According to GW (G₀W₀@PBE), 2H-SiC in P63mc (-0.5% (10-10) biaxial strain) has a theoretical electronic band gap of 3.12 eV. When unstrained SiC (2H, P63mc) is measured, the band gap is 3.3 eV (298 K, indirect, approximate).